Computed values

Calculations on TiO2-II (space group Pbcn) with DFT-PBEsol yield a cell volume V of 122.0 Å³ and a number of atoms in the cell of 12.
With DFT-PBE, we obtain for trigonal ScZr2W6 (space group P-3m1) a cell volume V of 335.7 Å³ and a number of formula units Z of 2.